Calculated properties

We ran HSE06 on Mn3Cr3Te2O16 [P1, #1] and found that its max abs(m) in Mn atomic spheres is 3.29 μ_B and its max abs(m) in Cr atomic spheres is 2.43 μ_B. When CsGd(NH2)4 [Cc] is calculated with r2SCAN, the distance to the convex hull is 0.0 meV atom⁻¹, the atomization energy per atom is 3.63 eV per atom and the ρ_calc is 3.30 g/cm3. When a Sn vacancy (VSn) in SnS2 [Fd-3m, #227] is calculated with r2SCAN with HSE06 band edges, the E_ZPL (hole capture, initial charge +1) is 1.05 eV, the lattice reorganization energy λ (h⁺ capture, initial q = +1) is 0.85 eV, the mean phonon energy ħω for hole capture at q = +1 is 19 meV, the lower bound on the HR factor for hole capture at charge +1 is 44.5 and the classical NMP hole-capture barrier (initial charge state +1) is 0.01 eV. When a neutral Au antisite on the Al site (AuAl) (5-fold site) in BaAuAl6 [P4/mmm, #123] (supercell of 32 atoms) is calculated with HSE12s+SOC, the near-Fermi-level density of states (DOS, window half-width ≈ 0.4 eV) is 0.236 states/eV per atom. We ran r2SCAN+rVV10 on In3SbTe2 [Immm, #71] and found that its magnetic moment per atom is 0.0 μB/atom. When Cu2BeGeS4 [I-42m] is calculated with the RPA on formation and cohesion (on r2SCAN's orbitals), the random-phase-approximation (RPA) formation energy is -0.64 eV per atom and the RPA atomization energy per atom is 3.70 eV per atom. We ran r2SCAN on CrNbO4 [C2/m] and found that its maximum local moment m_max is 2.33 μ_B, its saturation magnetization is 0.00 T and its energetic preference for ferromagnetism over the lowest-lying alternative ordering is -4 meV per magnetic atom. When Ca2AlTaO6 [Fm-3m, #225] is calculated with GAM, the elastic stiffness c44 is 105.5 GPa, the Poisson's ratio (Hill) is 0.264, the longitudinal acoustic velocity (polycrystalline average) is 7.429 km s⁻¹, the shear sound speed (polycrystalline) is 4.208 km s⁻¹ and the Debye temperature Θ_D from the average sound velocity is 615.1 K. When a Pt3Pd7(100) slab [C2/m, #12] (6.9 Å slab) is calculated with HSE06 (remark: doubtful), the near-Fermi-level density of states (DOS, window half-width ≈ 0.2 eV) is 0.955 states/eV per atom. When a La vacancy (VLa) in LaYTe3 [Cmcm, #63] is calculated with r2SCAN+rVV10 with HSE06 band edges (remark: further charges may be stable), the triple acceptor level (3-/2-) above E_v is 0.54 eV and the triple acceptor level (3-/2-) below E_c is 0.03 eV. When Rb4Ce3DyS8 [R-3m, #166] is calculated with r2SCAN+rVV10 shifted to the HSE06 gap, the refractive index at 589 nm (E ⊥ c) is 2.09 and the refractive index along the c axis at 589 nm is 1.98. We ran Stillinger-Weber (force field) on Hg2ZnSTe2 [P3m1, #156] and found that its bulk modulus B is 51 GPa.